Computed values

- hexagonal CuLaSb (P63/mmc): r2SCAN unit cell volume 148.9 Å³, number of atoms in the cell 6
- orthorhombic Pd2IrBa6 (Pnnm): r2SCAN volume of the unit cell (18 atoms) 795.2 Å³, volume per atom 44.18 Å³
- monoclinic SnCo4Zr8Sb3 (Cm): PET-OMat-S (machine-learned potential) unit cell volume (32 atoms) 638.2 Å³
- triclinic C12H12Cl4N2Pd (P-1): r²SCAN+rVV10 unit cell volume 349.1 Å³, number of atoms in the cell 31, volume per atom 11.26 Å³
- BiNiO3 (R3): r²SCAN+U unit cell volume (hexagonal axes, Z = 6) 369.3 Å³
- monoclinic CuI2Br (P21/m): r2SCAN unit cell volume 261.6 Å³, number of atoms in the cell 8
- tetragonal Al2ZnSc3 (P4/mmm): r2SCAN unit-cell volume 113.8 Å³, number of atoms in the cell 6
- monoclinic Ga3BP4 (Cm): PET-OMAD-S (machine-learned potential) cell volume V 283.2 Å³, number of atoms in the cell 16
- monoclinic Zr2Se3S (Cm): PBE+D3(BJ) unit cell volume 283.6 Å³, number of atoms in the cell 12
- rhombohedral NiCo3TaZr (R3m): PBEsol unit cell volume (hexagonal axes) 228.9 Å³, number of atoms in the cell 18, volume per atom 12.71 Å³
- tetragonal GaIn2PSb2 (I-4m2): PBEsol cell volume 352.5 Å³, number of formula units Z 2
- monoclinic Mo2WNb3 (Cm): PBEsol cell volume V 196.3 Å³, number of atoms in the cell 12, volume per atom 16.36 Å³
- hexagonal Al7Co (P-6m2): PBEsol unit cell volume (Z = 1) 121.4 Å³
- tetragonal Au3YP (P4mm): rSCAN unit-cell volume (Z = 1) 97.99 Å³
- ZrNiSi (I4/mmm): SevenNet-l3i5 (machine-learned potential) unit cell volume (Z = 4) 182.2 Å³
- Co3Fe2Ni5 (P4/mmm): MEAM (force field) unit cell volume (10 atoms) 113.2 Å³
- hexagonal Ga3Ti4 (P6/mmm): r2SCAN unit cell volume (7 atoms) 109.0 Å³
- CuSiON (Pmc21): HSE06 cell volume (Z = 2) 99.68 Å³, volume per atom 12.46 Å³
- W (Im-3m): PBEsol unit cell volume (2 atoms) 31.07 Å³, volume per atom 15.54 Å³
- monoclinic SnCu2Rh (C2/m): MACE-MPA-0 (machine-learned potential) unit cell volume 116.8 Å³, number of atoms in the cell 8
- orthorhombic CdZn2Mg2O5 (Imm2): SevenNet-0 (machine-learned potential) volume of the unit cell 263.7 Å³, number of atoms in the cell 20
- orthorhombic Sn2NiRb2O6 (C2221): PBE+U volume of the unit cell (44 atoms) 867.2 Å³, volume per atom 19.71 Å³
- monoclinic Mg4SrO5 (C2/m): rigid-ion Morse (force field) unit cell volume (20 atoms) 225.1 Å³
- trigonal SnLi2P2 (P-3m1): PET-MAD-S 1.6 (machine-learned potential) volume of the conventional unit cell 89.70 Å³, number of formula units Z 1